First-principles data

Compound	Space group	Case	Theory	S p contribution to the monolayer valence band maximum [%]	Monolayer CBM Ga(s) fraction [%]	Relative Ga-p weight at the conduction band edge of the isolated layer [%]	Monolayer CBM In(s) fraction [%]	Relative In-p weight at the conduction band edge of the isolated layer [%]	Monolayer CBM S(s) fraction [%]
InGaS3	R3m	orbitals: Ga In S	r²SCAN+rVV10	93	41	15	3	0.0	20